DFT results

Formula & Space group & Method & Electron effective mass [m_e] \\
\hline
dimagnesium iron hexahydride & Fm$\bar{3}$m & LDA (VWN) & 0.85 \\